According to PBE+D3(BJ), In$_{4}$TeSe$_{2}$S (Cm, no. 8) has a unit cell volume of 475.9 Å³ and a number of formula units Z of 2. According to r2SCAN+SOC, Au$_{2}$Pd$_{3}$La (P6/mmm, no. 191) has a unit cell volume of 116.5 Å³, a number of atoms in the cell of 6 and a volume per atom of 19.41 Å³. According to r2SCAN+U, WCaSbO$_{6}$ (C2/c, no. 15) has a volume of the conventional unit cell of 481.3 Å³ and a number of formula units Z of 4. At the r2SCAN+rVV10 level, CsCu3S4 (I-42m) shows a volume of the conventional unit cell of 341.0 Å³ and a number of atoms in the cell of 16. According to r2SCAN, Ti$_{2}$La$_{6}$O$_{5}$S$_{8}$ (P2$_{1}$/m, no. 11) has a cell volume (42 atoms) of 837.9 Å³ and a volume per atom of 19.95 Å³. According to PET-OMAD-S (machine-learned potential), SnBi$_{4}$Te$_{4}$ (C2/m, no. 12) has a volume of the unit cell (Z = 2) of 603.8 Å³. At the vdW-DF-cx level, NbNS$_{4}$ (P$\bar{1}$, no. 2) shows a volume of the unit cell (Z = 2) of 271.2 Å³. At the LDA level, CuAgInSn (P3m1) shows a cell volume of 80.39 Å³ and a number of formula units Z of 1. At the SevenNet-0+D3(BJ) (machine-learned potential) level, C$_{10}$H$_{3}$Br$_{2}$Cl$_{2}$IN$_{2}$ (P1, no. 1) shows a cell volume V of 667.9 Å³, a number of atoms in the cell of 40 and a volume per atom of 16.70 Å³. According to optB88-vdW, BSb (P42/mnm) has a volume of the unit cell (Z = 4) of 158.1 Å³. According to r2SCAN, TiMgF$_{6}$ (R$\bar{3}$, no. 148) has a unit cell volume (hexagonal axes, 24 atoms) of 316.6 Å³. At the r2SCAN level, A15 Mo$_{3}$Ge (Pm$\bar{3}$n, no. 223) shows a conventional cell volume of 120.6 Å³, a number of formula units Z of 2 and a volume per atom of 15.07 Å³. According to r2SCAN+U, Mn$_{2}$O$_{3}$F (Amm2, no. 38) has a unit-cell volume (36 atoms) of 360.4 Å³ and a volume per atom of 10.01 Å³. At the Stillinger-Weber (force field) level, Zn$_{4}$S$_{3}$Se (P$\bar{4}$m2, no. 115) shows a cell volume of 164.9 Å³ and a number of formula units Z of 1. According to PBEsol, Pb$_{4}$SSe$_{2}$Te (P$\bar{4}$m2, no. 115) has a unit-cell volume of 316.7 Å³ and a number of formula units Z of 1. According to r2SCAN+rVV10, PbSiC$_{2}$ (P$\bar{4}$m2, no. 115) has a unit cell volume (4 atoms) of 55.59 Å³. According to WC, VTa$_{2}$C$_{3}$ (P$\bar{3}$m1, no. 164) has a unit-cell volume (Z = 1) of 62.03 Å³. At the r2SCAN level, Nb3Mo3NiAl (Pmm2) shows a unit-cell volume (8 atoms) of 125.8 Å³ and a volume per atom of 15.73 Å³. According to r2SCAN, In$_{2}$CaSiO$_{6}$ (Cc, no. 9) has a cell volume of 522.9 Å³, a number of formula units Z of 4 and a volume per atom of 13.07 Å³. At the r2SCAN level, In(OH)2F (Cc) shows a conventional cell volume of 254.9 Å³ and a number of atoms in the cell of 24. According to LDA, Al$_{3}$PdY$_{3}$Ge$_{2}$ (P$\bar{6}$2m, no. 189) has a unit cell volume (9 atoms) of 169.8 Å³. At the r2SCAN level, NaCaBe$_{2}$B$_{2}$O$_{6}$F (Cc, no. 9) shows a cell volume V (Z = 4) of 524.2 Å³. According to vdW-DF2, CdI2-type ZrSe$_{2}$ has a cell volume V (3 atoms) of 85.50 Å³ and a volume per atom of 28.50 Å³. According to r2SCAN+rVV10, K8TiP4 (Fd-3m, #227) has a unit cell volume of 3299 Å³ and a number of formula units Z of 8.